[DFT-PBEsol] NbZn2Al (P4/mmm): Debye temperature (elastic) = 484.0 K
[DFT-PBEsol] CaNiSi2 (R-3m): Debye temperature (elastic) = 479.9 K
[DFT-PBEsol] AgHg2BSe4 (Pmn2_1): Debye temperature (elastic) = 186.4 K
[DFT-HSE06] Ti2Ta3 (C2/m): Debye temperature (elastic) = 279.6 K
[DFT-PBEsol] CaPdCuZn (R3m): Debye temperature (elastic) = 266.6 K
[DFT (LDA)] SrAg2S2 (P-3m1): Debye temperature (elastic) = 262.9 K
[DFT-PBEsol] KSr2SbO (P4/mmm): Debye temperature (elastic) = 303.3 K
[DFT-PBEsol] Y2W2Se9 (P-1): Debye temperature (elastic) = 193.0 K
[DFT-HSE06] KHI2 (I4/mcm): Debye temperature (elastic) = 119.4 K
[DFT-PBEsol] KTiO3 (C2/m): Debye temperature (elastic) = 543.8 K
[DFT-r2SCAN] Ba2HfOS3 (Immm): Debye temperature (elastic) = 305.2 K
[DFT-PBEsol] KLi2AsBr6 (R-3): Debye temperature (elastic) = 159.6 K